Within vdW-DF2, ordered Mg0.5Hg0.5GeAs2 [I-4] (uniaxial strain ε = +2.4% along [001]) (remark: without LO-TO splitting) is found to have a maximum zone-center phonon frequency (no LO-TO splitting) of 268 cm^-1.
Zr6CoAs2 [P-62m] was studied in r²SCAN (remark: without LO-TO splitting), where its maximum zone-center phonon frequency (no LO-TO splitting) equals 229 cm^-1.
ordered Sn0.5Ge0.5O2 [Cmmm] was studied in r²SCAN (remark: without LO-TO splitting), where its maximum zone-center phonon frequency (no LO-TO splitting) equals 808 cm^-1.
Within PET-OMAD-S (machine-learned potential), Pb2Hg4STe5 [P3m1] (on the lattice of Cd2Hg4STe5) (remark: without LO-TO splitting) is found to have a maximum zone-center phonon frequency (no LO-TO splitting) of 214 cm^-1.